| formula | symmetry | functional | remark | result |
|---|---|---|---|---|
| orthorhombic TaTiMn | Imma | r2SCAN meta-GGA | - | density 10.57 g cm⁻³; mean distance to the closest neighbouring atom 2.595 Å; unit-cell parameter a 4.946 Å; unit cell dimension b 5.242 Å; c-axis length 6.878 Å; average distance from the Ti site to its 6 nearest neighbors 2.534 Å |
| amorphous Zn51Ga26Mg23 oxide | - | r²SCAN+rVV10 | a learned potential made the glass | density 4.865 g cm⁻³; Young modulus 102.817 GPa; average cation coordination 4.284; average nearest-neighbor bond length 1.960 Å; ΔE_form -1.967 eV per atom |
| orthorhombic Sr23ScHf4O32 | Cmmm | r²SCAN0 | - | density 5.39 g cm⁻³ |
| cubic ZrTi3Re4 | Im-3m | DFT (PBEsol) | - | density 13.23 g cm⁻³; E_compound − E_competing phases 110 meV/atom; density of states at the Fermi level 0.69 per eV per atom |
| monoclinic RhAlSi | P2_1/m | r2SCAN meta-GGA | - | density 5.65 g cm⁻³; E_compound − E_competing phases 182 meV/atom; density of states at the Fermi level 0.41 per eV per atom |
| rhombohedral MgCdPt3Si | R3m | r2SCAN meta-GGA | - | density 12.71 g cm⁻³; mean distance to the closest neighbouring atom 2.575 Å; mean interatomic distance between magnesium and its 16 nearest neighbouring atoms 3.083 Å; mean interatomic distance between cadmium and its 16 nearest neighbouring atoms 3.084 Å |
| orthorhombic WAlS4 | Pmmm | r2SCAN meta-GGA | - | density 5.005 g cm⁻³; mean distance to the closest neighbouring atom 2.367 Å; unit-cell parameter a 3.433 Å; unit cell dimension b 8.070 Å; c-axis length 8.122 Å; average distance from the S site to its 3 nearest neighbors 2.384 Å |
| cubic TaNb3Mn8Sn4 | Pm-3m | r2SCAN meta-GGA | - | density 8.65 g cm⁻³; E_compound − E_competing phases 16 meV/atom; cohesive energy per atom 4.23 eV per atom; density of states at the Fermi level 0.39 per eV per atom |